compound & symmetry & functional & result \\
\hline
Hf2ZrNbO8 & Pmm2 & GGA-PBE & cell volume 134.6 Å³; number of atoms in the cell 12 \\
Sr3LaZnRuO8 & Amm2 & r2SCAN+rVV10 & unit-cell volume (Z = 2) 383.9 Å³; volume per atom 13.71 Å³ \\